Computed values

Crystal & Space group & Theory & net magnetization [T] & Spin polarization at E$_{F}$ [%] & experimental value \\
\hline
EuNp4N5 & #166 & r2SCAN meta-GGA & 0.47 & 6 & - \\
CoFe$_{2}$ & C2/m, no. 12 & r2SCAN meta-GGA & 2.48 & -27 & CoFe2 (phase not stated): saturation magnetisation 2.43 T (298 K, saturation induction, approximate composition) \\
PaMgRa$_{2}$O$_{6}$ & Fm$\bar{3}$m, no. 225 & r2SCAN meta-GGA & 0.074 & -100 & - \\
IrCuCaO$_{5}$ & P1, no. 1 & r2SCAN meta-GGA & 0.12 & -49 & - \\